First-principles data

formula, symmetry, method, remark, result
CaFe4Al8, I4/mmm, r²SCAN, without LO-TO splitting, top zone-centre optical mode 378 cm-1
film of VH2(111) [Fm-3m] on PoO2(111) [Fm-3m], -, r2SCAN+rVV10, this method failed a lab check: work of separation, work of interfacial separation 0.99 J m⁻²